Calculations on TaGe in I41/amd with optB86b-vdW yield a unit cell volume (8 atoms) of 134.0 Å³.

Calculations on 2H-molybdenum ditelluride with DFT-PBE yield a cell volume V (6 atoms) of 168.0 Å³.

Calculations on LaCuO2 in P3m1 with DFT-PBE yield a unit cell volume of 68.01 Å³ and a number of formula units Z of 1.

Calculations on ScAuS2 in R-3m with DFT (LDA) yield a unit-cell volume (hexagonal axes) of 255.6 Å³, a number of atoms in the cell of 12 and a volume per atom of 21.30 Å³.

With PET-MAD-S 1.6 (machine-learned potential), we obtain for Sn2Zr3Ca3C2 in P-4m2 a cell volume V (10 atoms) of 211.3 Å³.

With DFT (r2SCAN), we obtain for eta-Hf3N2 a cell volume V (hexagonal axes, 15 atoms) of 207.9 Å³.

With DFT-PBEsol, we obtain for Ba3SrCl8 in Pm-3m a conventional cell volume of 365.5 Å³ and a number of formula units Z of 1.

With PET-OMAD-S (machine-learned potential), we obtain for SiGe3 in P-4m2 a unit cell volume of 87.86 Å³ and a number of formula units Z of 1.

With mBEEF, we obtain for PtMoTi2 in P4/mmm a unit-cell volume of 61.29 Å³ and a number of formula units Z of 1.

With DFT-PBEsol, we obtain for NbTa2P3 in P-62c a unit cell volume of 210.5 Å³, a number of formula units Z of 2 and a volume per atom of 17.54 Å³.

With r2SCAN+SOC, we obtain for CaGe in Cmcm a unit cell volume of 197.0 Å³, a number of formula units Z of 4 and a volume per atom of 24.62 Å³.

Calculations on Ta8Si in I4/mmm with MACE-MPA-0 (machine-learned potential) yield a volume of the unit cell (Z = 2) of 316.9 Å³.

With PET-OMat-S (machine-learned potential), we obtain for AgZrMg in P4/nmm a cell volume V (Z = 2) of 124.6 Å³.

With hybrid DFT (HSE06), we obtain for FeV2 in P-3m1 a unit cell volume (Z = 2) of 70.60 Å³ and a volume per atom of 11.77 Å³.

With DFT-PBEsol, we obtain for AgCuMo6 in Pm-3 a unit-cell volume (8 atoms) of 119.5 Å³.

Calculations on V3La2Li2O10 in I4/mmm with PBE+U yield a volume of the conventional unit cell of 402.2 Å³ and a number of atoms in the cell of 34.

Calculations on Pd3O8 in R-3 with DFT-PBEsol yield a volume of the unit cell (hexagonal axes) of 359.3 Å³ and a number of atoms in the cell of 33.

With N12, we obtain for In8As2PSb5 in Cm a conventional cell volume of 1017 Å³ and a number of formula units Z of 2.

Calculations on GaLa3O in Pm-3m with hybrid DFT (HSE06) yield a unit-cell volume (Z = 1) of 125.2 Å³.

With PET-MAD (a learned potential that was trained on r2SCAN), at its own relaxed structure and not DFT's, we obtain for half-Heusler SnPdHf in F-43m a conventional cell volume of 252.1 Å³, a number of formula units Z of 4 and a volume per atom of 21.01 Å³.

With PET-OMAD-S+D3(BJ) (machine-learned potential), we obtain for AsPTe3 in C2/m a volume of the unit cell of 490.0 Å³, a number of atoms in the cell of 20 and a volume per atom of 24.50 Å³.

Calculations on ZrC (zirconium monocarbide) in P63/mmc with PW91 yield a unit cell volume of 51.88 Å³ and a number of formula units Z of 2.

With r2SCAN+rVV10, we obtain for CH3Cl in Cmc21 a cell volume V of 221.3 Å³ and a number of formula units Z of 4.

With DFT-PBEsol, we obtain for NiFe3PdCr in R3m (remark: doubtful: the cells may be in different spin or electronic states, so their differences needn't come from the stated change) a volume of the unit cell (hexagonal axes) of 213.8 Å³ and a number of formula units Z of 3.